{"compound": "Mg4TeSe2S", "space_group": "Pmn21, #31", "method": "r²SCAN", "unit-cell volume [Å³]": 431.8, "number of atoms in the cell": 16}
{"compound": "NaMnCl3", "space_group": "R-3", "method": "r2SCAN+U", "unit cell volume (hexagonal axes) [Å³]": 702.3, "number of formula units Z": 6}
{"compound": "La6Ir2O", "space_group": "P21/c", "method": "r²SCAN", "unit cell volume (18 atoms) [Å³]": 499.3}
{"compound": "ordered La3Zn0.5Cd1.5", "space_group": "Amm2, #38", "method": "GGA-PBEsol", "volume of the conventional unit cell [Å³]": 572.9, "number of atoms in the cell": 20}
{"compound": "LaZnIn", "space_group": "P63/mmc, #194", "method": "r²SCAN", "unit cell volume [Å³]": 151.6, "number of formula units Z": 2}
{"compound": "Fe13InGa2", "space_group": "Amm2, #38", "method": "PET-OMat-S (machine-learned potential)", "volume of the conventional unit cell (Z = 2) [Å³]": 398.5, "volume per atom [Å³]": 12.45}
{"compound": "PdNi", "space_group": "R-3m, #166", "method": "WC", "cell volume (hexagonal axes) [Å³]": 76.78, "number of atoms in the cell": 6}
{"compound": "TiZr2O6", "space_group": "P-3m1, #164", "method": "MACE-MPA-0 (machine-learned potential)", "volume of the unit cell (9 atoms) [Å³]": 97.00}
{"compound": "TiAlSi", "space_group": "Cmcm, #63", "method": "r²SCAN", "volume of the unit cell (12 atoms) [Å³]": 178.4}
{"compound": "Sc4SbTe4", "space_group": "I4/m, #87", "method": "PET-OMat-S (machine-learned potential)", "unit cell volume (18 atoms) [Å³]": 502.2, "volume per atom [Å³]": 27.90}
{"compound": "Ag2CdBr4", "space_group": "Cmmm", "method": "r2SCAN+rVV10", "volume of the conventional unit cell (14 atoms) [Å³]": 370.9}
{"compound": "TiBrCl", "space_group": "P4/nmm, #129", "method": "SevenNet-l3i5 (machine-learned potential)", "volume of the conventional unit cell (Z = 2) [Å³]": 139.1}
{"compound": "chromium gallium carbide (Cr2GaC)", "space_group": "P63/mmc, #194", "method": "r2SCAN0", "volume of the unit cell (8 atoms) [Å³]": 100.6, "volume per atom [Å³]": 12.57}
{"compound": "Ba2IrRuIn4", "space_group": "Amm2, #38", "method": "GGA-PBEsol", "unit cell volume (16 atoms) [Å³]": 404.0}
{"compound": "MnCo5Ga2", "space_group": "I4/mmm, #139", "method": "PET-OMat-S (machine-learned potential)", "volume of the conventional unit cell (16 atoms) [Å³]": 188.0, "volume per atom [Å³]": 11.75}
{"compound": "CrPt6As", "space_group": "P4/mmm, #123", "method": "LDA", "cell volume V [Å³]": 116.8, "number of formula units Z": 1}
{"compound": "Bi2TeSe2", "space_group": "R3m, #160", "method": "r2SCAN+rVV10", "conventional cell volume (hexagonal axes) [Å³]": 464.4, "number of atoms in the cell": 15, "volume per atom [Å³]": 30.96}
{"compound": "K5AgS3", "space_group": "P-62m, #189", "method": "PET-OMat-S (machine-learned potential)", "unit-cell volume (9 atoms) [Å³]": 304.7, "volume per atom [Å³]": 33.86}
{"compound": "Ta3Ga2", "space_group": "P4/mbm, #127", "method": "PET-MAD-S 1.6 (machine-learned potential)", "unit-cell volume (10 atoms) [Å³]": 165.1, "volume per atom [Å³]": 16.51}
{"compound": "Sn2SiGeSe8", "space_group": "P-1, #2", "method": "GGA-PBEsol", "unit cell volume [Å³]": 292.7, "number of atoms in the cell": 12, "volume per atom [Å³]": 24.39}
{"compound": "CrNi3S4", "space_group": "P-43m, #215", "method": "PET-OMat-S (machine-learned potential)", "conventional cell volume (8 atoms) [Å³]": 139.8}
{"compound": "InGaBAlP4", "space_group": "Pm, #6", "method": "HSE", "volume of the conventional unit cell (Z = 1) [Å³]": 153.9, "volume per atom [Å³]": 19.23}
{"compound": "r-boron nitride", "method": "r2SCAN+rVV10", "unit-cell volume (hexagonal axes, Z = 3) [Å³]": 52.48}
{"compound": "YMgO", "space_group": "Cmce", "method": "r²SCAN", "cell volume [Å³]": 504.0, "number of formula units Z": 8, "volume per atom [Å³]": 21.00}
{"compound": "GeSi2Se6", "space_group": "Fdd2, #43", "method": "r2SCAN+rVV10", "cell volume (Z = 8) [Å³]": 2015}
{"compound": "Ba2Sc2O5", "space_group": "P21/c, #14", "method": "SevenNet-l3i5 (machine-learned potential)", "cell volume V (18 atoms) [Å³]": 405.3, "volume per atom [Å³]": 22.52}
{"compound": "LuFe2Si2", "space_group": "I4/mmm, #139", "method": "HSE", "cell volume V [Å³]": 141.9, "number of formula units Z": 2}
{"compound": "NbS4", "space_group": "C2/c, #15", "method": "HSEsol", "volume of the unit cell (40 atoms) [Å³]": 950.4}
{"compound": "Rb2AgTlI4", "space_group": "P2/m", "method": "GGA-PBEsol", "conventional cell volume [Å³]": 325.0, "number of atoms in the cell": 8}
{"compound": "Li3BiS4", "space_group": "I-42m, #121", "method": "HSE", "unit cell volume [Å³]": 358.8, "number of formula units Z": 2}
{"compound": "CrIrSbO6", "space_group": "P-421m", "method": "r²SCAN", "conventional cell volume [Å³]": 193.5, "number of atoms in the cell": 18}
{"compound": "lithium aluminum disulfide (LiAlS2)", "space_group": "R3m, #160", "method": "HSE", "cell volume V (hexagonal axes, Z = 3) [Å³]": 205.3}